When monoclinic Cr1 Nb1 P3 in Cm is calculated with r2SCAN+rVV10, the density is 5.30 g cm⁻³, the energy relative to the most stable decomposition products is 158 meV atom⁻¹, the E_coh is 4.79 eV/atom and the D(EF) is 0.26 per eV per atom.

We ran r²SCAN on rhombohedral Cu1 Ga2 Y1 in R-3m and found that its small-sphere absorption in water over the 400–700 nm range is 17 μm²/μm³ and its small-sphere absorption in water over the 700–1350 nm range is 8.3 μm²/μm³.